DFT results

Au<sub>15</sub>Ba<sub>2</sub>Pd<sub>2</sub> in R-3m; r2SCAN; unsigned quadrupole coupling constant (QCC) of Pd: 54.4 MHz; max. NQR freq. (Pd): 16.3 MHz
Ni<sub>2</sub>Pt<sub>2</sub>W in C2/m; SCAN (remark: doubtful: it includes the strain energy of another functional's geometry); mixing energy relative to WNi<sub>4</sub> and WPt<sub>4</sub> in the I4/m structure: -87.85 meV/atom
Pt5Cu in P4/mmm, on the lattice of Au5Cu; HSE06; D(E) averaged from about 0.2 eV below to about 0.2 eV above E<sub>F</sub>: 1.078 states/eV per atom
U2ScB6C3 in P6/mmm; r2SCAN; ρ<sub>calc</sub>: 8.16 g/cc